Computed values

When a random alloy of ScS0.233As0.767 (Fm-3m) is calculated with r2SCAN, the average first-neighbour Sc–S interatomic distance is 2.71 Å and the average first-neighbour Sc–As interatomic distance is 2.71 Å. We ran r2SCAN on a random alloy of Sr0.762Ba0.238TiO3 (Pm-3m) and found that its average first-neighbour Sr–O interatomic distance is 2.78 Å and its average first-neighbour Ba–O interatomic distance is 2.81 Å. We ran r2SCAN+U on a random alloy of Fe1.5In0.5O3 (R-3c) and found that its average first-neighbour Fe–O interatomic distance is 2.05 Å and its average first-neighbour In–O interatomic distance is 2.16 Å. When a statistically disordered mixed crystal of Sr6YMn0.75Sc0.25(BO3)6 (P-1) is calculated with r2SCAN+U, the average first-neighbour Mn–O interatomic distance is 2.04 Å and the average first-neighbour Sc–O interatomic distance is 2.08 Å. We ran r2SCAN on a random alloy of Cd0.1Mg0.9CN2 (R-3m) and found that its average first-neighbour Cd–N interatomic distance is 2.35 Å and its average first-neighbour Mg–N interatomic distance is 2.20 Å.